Simulation summary

r2SCAN gives orthorhombic CaMgGa6 (Pmm2) a wavelength of the dip in R(λ) of 580 nm and a reflectance at the dip of 67 %.

r2SCAN gives the dilute point defect C_Si in tetragonal Hf3Si2 (P4/mbm) a solution energy at the solubility limit of 2.75 eV and a change in volume on solute incorporation of -9.6 Å³ per solute atom.

r2SCAN predicts that hexagonal ordered Hf0.5Ti0.5Zn3 (P-6m2) has a perceptual lightness L* of 76, an a* of 2, a b* of 0.00 and a chroma C* of 3.

r2SCAN gives AgCu3F7 (P-1) (remark: without LO-TO splitting) a highest optical phonon frequency at Γ of 485 cm⁻¹.